Computed values

Calculations on monoclinic Ti2ZrMoS8 [P2/m, monoclinic] with HSE06 yield a net moment of 0.17 μB per atom.
With optB88-vdW, we obtain for NiPd2Sn4 [P1] a density of states within about 0.4 eV of the Fermi level of 0.425 states/eV per atom.
With r2SCAN, we obtain for orthorhombic Ti3Sn (remark: metallic, and in good metals electrons carry most of the heat) an electronic thermal conductivity by Wiedemann Franz at 300 K of 8.2 W/(m K), a longitudinal sound speed of 5.56 km/s, a transverse sound speed of 2.95 km/s, a mean sound speed of 3.29 km/s, a Debye temperature of 374 K and a minimum lattice thermal conductivity of 0.93 W/(m K).
Calculations on tetragonal ordered K0.5Na0.5ZnP [P4mm, tetragonal] with PBEsol (remark: doubtful) yield a mean electronic relative permittivity of 8.922 and a long-wavelength refractive index (mean over directions) of 2.987.
With r2SCAN, we obtain for rhombohedral MoB3 [R-3m, rhombohedral] an energy of formation of -0.34 eV per atom.
With r2SCAN, we obtain for the (110) facet of cubic Cs2AgFeCl6 (d_slab = 14.3 Å) (remark: not the ground state) a surface energy of 0.23 J/m².
With r2SCAN, we obtain for orthorhombic CaAuSi [Imm2, orthorhombic] a states at the Fermi level per eV per atom of its element (Ca 3d) of 0.32, a states at the Fermi level per eV per atom of its element (Au 5d) of 0.041 and a states at the Fermi level per eV per atom of its element (Si 3p) of 0.17.
With MACE-MPA-0 (machine-learned potential), we obtain for monoclinic Rb2BaSn2Te4 [C2/m, monoclinic] (same cell size and shape as Cs2BaSn2Te4) (remark: without LO-TO splitting) a top optical phonon of 155 cm⁻¹.
With r2SCAN with HSE06 band edges, we obtain for Lu deposited on CdSe (000-1) (remark: this method failed a lab check: a barrier's change between two contacts on one III–V crystal; this method failed a lab check: a barrier's change between two nitrides or other such compounds on Si or Ge) an electron barrier of -0.130 eV and a hole barrier of 1.55 eV.
Calculations on orthorhombic Sr3CrN4 [Pnma, orthorhombic] with r2SCAN yield a hole mass (along a) of 1.5 m_e, a hole mass (along b) of 1.6 m_e and a hole mass (along c) of 13 m_e.
With PBE0, we obtain for rhombohedral Al3BAs4 [R3m, rhombohedral] a volume of 20.5 Å³ per atom.
With rev-vdW-DF2, we obtain for ZrSn2Se3S3 [R3] a volume of 24.9 Å³ per atom.
Calculations on the (100) facet of monoclinic TiNbSbO6 [Cc, monoclinic] with r2SCAN (remark: may be polar) yield a surface energy of 1.45 J/m².
Calculations on LaY3PSbBi2 [Pm] with PET-MAD-S 1.6 (machine-learned potential) yield an energy of formation of -1.38 eV per atom.
With r2SCAN with HSE06 band edges, we obtain for N on As's site in MgAs4 [P41212] (site 8b at 0.02 0.9 0.13, in the growth that favours it most) a formation energy with Fermi level at valence band top (charge 0) of 2.08 eV and a formation energy with Fermi level at valence band top (charge -2) of 5.03 eV.
With PBEsol, we obtain for tetragonal In4BiSb2Se [I-42m, tetragonal] ((100) plane strained biaxially by +1%) a volume of 35.4 Å³ per atom.
With r2SCAN, we obtain for orthorhombic Ho2Si2O7 [Pnma, orthorhombic] a mean Bader charge (Ho) of 2.29 e, a mean Bader charge (Si) of 3.31 e and a mean Bader charge (O) of -1.60 e.
With r2SCAN, we obtain for the 119Sn Mössbauer spectrum of LiLa3SnS7 [P63] an isomer shift against CaSnO3 or SnO2 (Sn) of 1.31 mm/s, a quadrupole splitting (Sn) of 0.29 mm/s, a field gradient Vzz (Sn) of -3.45 ×10²¹ V/m² and a field gradient's asymmetry (Sn) of 0.00.
Calculations on NaBi [P4/mmm] with r2SCAN+rVV10 yield an energy of formation of -0.39 eV per atom. When it is measured, the formation enthalpy is -15.6 kcal/mol (298 K).
With r2SCAN+rVV10, we obtain for tetragonal CaHI [P4/nmm, tetragonal] a density of 3.97 g/cm³, an energy above competing phases of -33 meV/atom and a cohesive energy of 3.31 eV/atom. Experiment gives it a density of 3.76 g/cm³ (PbFCl type).
Calculations on Sr2PbO4-type Cd2SnO4 with r2SCAN, of the electrons alone, at long wavelengths yield a birefringence of 0.018 and a refractive index of 2.174.
Calculations on orthorhombic ZnReO3F3 [Pmn21, orthorhombic] with r2SCAN+rVV10 yield a net moment of 0.00 μB per atom.
With r2SCAN+D3(BJ), we obtain for Sn2STe3 [Cm] a lowest optical phonon at the zone centre (negative if imaginary) of 39.16 cm⁻¹.
Calculations on orthorhombic MoSnSb [Fddd, orthorhombic] with r2SCAN yield a field gradient Vzz (Sb) of -18.2 ×10²¹ V/m², a field gradient's asymmetry (Sb) of 0.06, a quadrupole coupling size (Sb) of 239 MHz and a highest NQR line (Sb) of 71.8 MHz.
With r2SCAN with HSE06 band edges, we obtain for a Ba antisite on the Hf site in orthorhombic Ba3HfF10 [Cmcm, orthorhombic] (at the allowed chemical potentials that minimize its formation energy) a formation energy with Fermi level at valence band top (charge -1) of 6.24 eV and a formation energy with Fermi level at valence band top (charge -2) of 8.37 eV.
With r2SCAN with HSE06 band edges, we obtain for N vacancy in cubic Hf3N4 [I-43d] (in equilibrium with the phases into which the crystal would decompose) (remark: further charges may be stable) a formation energy with Fermi level at valence band top (charge +2) of 0.64 eV, a formation energy with Fermi level at valence band top (charge +1) of 1.53 eV and a formation energy with Fermi level at valence band top (charge 0) of 3.47 eV.
With r2SCAN+rVV10, we obtain for non-crystalline Si-C-O (23 at.% C and 6 at.% O, balance Si, density 2.424 g/cm³) (remark: a learned potential made the glass) a Cahill-Pohl minimum thermal conductivity at 300 K of 1.2 W/(m K), a Cahill-Pohl minimum thermal conductivity at high temperature of 1.6 W/(m K), a longitudinal speed of sound of 8.12 km/s and a transverse speed of sound of 5.00 km/s.
Calculations on the Ni3Si (110)/KNbO3 (010) interface with r2SCAN+rVV10 (remark: this method failed a lab check: work of separation) yield a work of separation of 1.35 J/m².
With r2SCAN+rVV10 shifted to the HSE06 gap, we obtain for tetragonal FrCmSe4 [P4/nbm, tetragonal] a refractive index at long wavelengths of 2.61, an electronic permittivity of 6.81, a refractive index at 589 nm of 2.97, a birefringence at long wavelengths of 0.463, a birefringence at 589 nm of 0.732 and an onset of direct absorption at 1 per μm of 2.21 eV.
With r2SCAN, we obtain for orthorhombic Sc3RuIn [Fmmm, orthorhombic] (remark: metallic, and in good metals electrons carry most of the heat) a bulk over shear modulus of 4.68, a longitudinal sound speed of 4.29 km/s, a transverse sound speed of 1.75 km/s, a mean sound speed of 1.98 km/s, a Debye temperature of 213 K and a minimum lattice thermal conductivity of 0.56 W/(m K).
With PBEsol, we obtain for the (100) facet of orthorhombic Mg2In5Bi [Pbam, orthorhombic] (d_slab = 16.9 Å) (remark: doubtful: the cells may differ in a second way, such as a distortion that only some of them made, so their differences needn't come from the stated change) a surface energy of 0.49 J/m².
Calculations on orthorhombic ZrNiRhCu [Pmmm, orthorhombic] with r2SCAN yield a field gradient Vzz (Zr) of -0.38 ×10²¹ V/m², a field gradient's asymmetry (Zr) of 0.16, a quadrupole coupling size (Zr) of 1.61 MHz, a highest NQR line (Zr) of 0.481 MHz, a field gradient Vzz (Ni) of -3.62 ×10²¹ V/m² and a field gradient's asymmetry (Ni) of 0.92.